Task: estimate the PET-MAD-S 1.6 (machine-learned potential) result for CsNa₂P [R3̄m, #166] (remark: without LO-TO splitting).
Answer: highest Γ-point phonon frequency 237 1/cm

Task: estimate the r2SCAN+D3(BJ) result for Cl₆PtS₂ [P1̄, #2] (P = 4 GPa) (remark: without LO-TO splitting).
Answer: highest Γ-point phonon frequency 498 1/cm

Q: What does HSE06 hybrid DFT give for Ag₂Cu₂Te₄Ti [I4̄2m, #121] (-1.5% isotropic strain within the (001) plane) (remark: without LO-TO splitting)?
A: The highest Γ-point phonon frequency is 280 1/cm.

Task: estimate the DFT (PBEsol) result for Pb₂S₃SeSn₂ [Cm, #8] (remark: without LO-TO splitting).
Answer: highest Γ-point phonon frequency 216 1/cm

Task: estimate the r2SCAN+U result for LaFeTeO6 [P-31c] (remark: without LO-TO splitting).
Answer: highest Γ-point phonon frequency 716 1/cm

Q: What does DFT-LDA give for Cd₂MgSTe₂ [I4̄m2, #119] (remark: without LO-TO splitting)?
A: The highest Γ-point phonon frequency is 299 1/cm.

Q: What does r2SCAN meta-GGA give for MgC₂ (magnesium dicarbide) [C2/m, #12] (remark: without LO-TO splitting)?
A: The highest Γ-point phonon frequency is 1948 1/cm.

Q: What does CHGNet 0.3.0+D3(BJ) (machine-learned potential) give for Cd₂SeTe [P4̄m2, #115] (uniaxial strain ε = +2% along [100]) (remark: without LO-TO splitting)?
A: The highest Γ-point phonon frequency is 136 1/cm.